DFT results

Within r2SCAN+rVV10, LiFeO₆Cl (P312) (remark: another spin order may be lower) is found to have a magnetic moment of 2.00 μB per formula unit.

Within r2SCANh, pyrochlore Hg₂Ta₂O₇ is found to have a magnetic moment of 0.00 μB/formula unit.

Ta₂CrN₃ (Immm) was studied in DFT-LDA (remark: another spin order may be lower), where its total magnetic moment equals 2.35 μB per formula unit.

Li₄MnCo₃O₈ (C2/m) was studied in HSE06 hybrid DFT (remark: another spin order may be lower), where its net moment equals 4.0 μB/formula unit.

Within r2SCAN meta-GGA, Ru2TaIn (Fm-3m) is found to have a magnetic moment per formula unit of 0.00 μB.

AuVSe₂ (P6₃/mmc) was studied in r2SCAN meta-GGA, where its total spin moment per formula unit equals 0.00 μB.

Fe₂GaC (C2/m) was studied in OFR2 (remark: not the ground state), where its magnetic moment equals 2.28 μB/formula unit.

Nb₂Ni₅Te₆ (P1̄) was studied in r2SCAN+rVV10, where its total moment μ_tot equals 0.00 μB per formula unit.

Ta₃O₄N (P6̄c2) was studied in r2SCAN meta-GGA, where its total magnetic moment equals 0.00 μB per formula unit.

MnCr₂SbTe₂ (P3̄m1) was studied in r2SCAN meta-GGA, where its net magnetic moment equals 12.0 μB/formula unit.

Within r2SCAN meta-GGA, SmBiS₃ (Pnma) (remark: 4f moments left out) is found to have a total spin moment of 0.00 μB/formula unit.

Ti₃Cr₂Fe₂B₃ (R3̄m) was studied in DFT (PBE), where its total spin moment equals 0.00 μB/formula unit.

Ba2VSe4 (Pnma) was studied in r2SCAN meta-GGA (remark: the magnetic order is undecided), where its net magnetic moment equals 1.00 μB per formula unit.

Within vdW-DF3-opt2, As₄XeKrO₆ (F4̄3m) is found to have a magnetic moment of 0.00 μB per formula unit.

TbPtSb (F-43m) was studied in DFT (PBEsol) (remark: other calculations of this phase find no net moment), where its total magnetic moment equals 5.98 μB per formula unit.

Within r2SCAN+U, Li₂Mn₂(SO₄)₃ (Fmm2) is found to have a total spin moment of 0.00 μB per formula unit.